Simulation summary

| Crystal | Symmetry | Method | Result |
|---|---|---|---|
| Sc6Ir3RuTl2 | #107 | PET-OMat-S (machine-learned potential) | unit cell volume (Z = 2) 458.7 Å³ |
| Rh2NiAl3 | P2/m | HISS | unit-cell volume 75.68 Å³; number of atoms in the cell 6 |
| TaNiGe | #62 | SevenNet-0 (machine-learned potential) | conventional cell volume (Z = 4) 172.7 Å³ |
| cesium tetrathiotungstate (Cs2WS4) | #6 | r²SCAN+rVV10 | conventional cell volume (14 atoms) 469.8 Å³ |
| In2Al5As4P3 | #160 | PET-OMat-S (machine-learned potential) | unit-cell volume (hexagonal axes, 42 atoms) 1004 Å³; volume per atom 23.91 Å³ |
| NaInW2O8 | P2 | r2SCAN | unit-cell volume (12 atoms) 145.4 Å³ |
| MoW3Ir2Cu2 | #21 | r²SCAN+SOC | volume of the unit cell 229.3 Å³; number of formula units Z 2 |
| HfPdGe | F-43m | r2SCAN | volume of the conventional unit cell 225.9 Å³; number of atoms in the cell 12; volume per atom 18.83 Å³ |